- Cu2HgGeTe2Se2 [Fmm2]: r²SCAN+rVV10 400–700 nm absorption cross section per volume of a sphere in water in the small-particle limit 9.8 μm²/μm³, 700–1350 nm absorption cross section per volume of a sphere in water in the small-particle limit 4.4 μm²/μm³
- GaTaO₄ [C2/m]: r2SCAN meta-GGA E above hull 58 meV atom⁻¹, cohesive energy Ec 6.32 eV atom⁻¹, mass density 6.98 g/cm3, SOC-corrected formation energy -2.626 eV atom⁻¹
- K4Cu4OCl10 [C2/c]: r2SCAN meta-GGA electron effective mass at 20° from the a axis 16 m_0, electron effective mass along b 38 m_0
- NaMnO₄ [P2₁/c]: r2SCAN meta-GGA volume 14.0 Å3/atom
- LaCu₃Zn₂ [P6/mmm]: r2SCAN meta-GGA La 5d PDOS at EF (states/eV/La atom) 1.36, La 4f PDOS at EF (states/eV/La atom) 0.10, Cu 3d PDOS at EF (states/eV/Cu atom) 0.11, Zn 3d PDOS at EF (states/eV/Zn atom) 0.015
- Ag(NH₃)CN [Pbcm]: HSE06 hybrid DFT calculated band gap 3.04 eV
- Rb₂NaAlH₆ [Fm3̄m]: HLE17 average electron effective mass 0.45 m_0
- CaLa₂SnO₆ [R3]: r2SCAN meta-GGA E above hull 34 meV atom⁻¹, cohesive energy Ec 6.11 eV atom⁻¹, mass density 6.09 g/cm3, SOC-corrected formation energy -3.084 eV atom⁻¹